DFT results

According to vdW-DF3-opt1, monoclinic HfTiGe4 in #12 has a DOS within ~0.4 eV of E_F of 0.643 states/eV per atom.